We ran PBE on neodymium nickel gallium sulfide (Nd3NiGaS7) (P6_3, no. 173) and found that its volume of the conventional unit cell (Z = 2) is 525.8 Å³.

We ran PBE on NiAs2 (C2/c) and found that its unit cell volume is 216.2 Å³ and its number of formula units Z is 4.

When MgO4SiZn (Imma, no. 74) is calculated with rigid-ion Morse (force field), the unit cell volume is 277.2 Å³ and the number of atoms in the cell is 28.

When Hg3AlOF7 (P3m1) is calculated with r²SCAN+D4, the unit cell volume is 181.3 Å³ and the number of atoms in the cell is 12.

When BaRuFeO6 (P312) is calculated with LDA (remark: doubtful), the volume of the unit cell is 119.9 Å³, the number of formula units Z is 1 and the volume per atom is 13.32 Å³.

When ordered Sc0.4In0.2Al0.4N (C2/c, no. 15) is calculated with r2SCAN, the unit cell volume (40 atoms) is 420.4 Å³.

When Al3Sn (Pm-3n) is calculated with PBE, the volume of the unit cell (Z = 2) is 162.8 Å³ and the volume per atom is 20.35 Å³.

When zinc-blende HgTe is calculated with PBE, the unit cell volume is 296.0 Å³ and the number of atoms in the cell is 8.

We ran PBE+D3(BJ) on Ga2In2Se3Te (P3m1, no. 156) and found that its cell volume V is 226.5 Å³ and its number of formula units Z is 1.

When Au2CdS4Si (P-4, no. 81) is calculated with r2SCAN, the cell volume V is 236.1 Å³, the number of atoms in the cell is 8 and the volume per atom is 29.51 Å³.

When Li2Rb2SeTe (Imma, no. 74) is calculated with PBEsol+D3(BJ), the cell volume V is 646.7 Å³, the number of formula units Z is 4 and the volume per atom is 26.95 Å³.

When ordered SnSe0.2Te0.8 (C2/m, no. 12) is calculated with GAM, the conventional cell volume is 702.0 Å³, the number of atoms in the cell is 20 and the volume per atom is 35.10 Å³.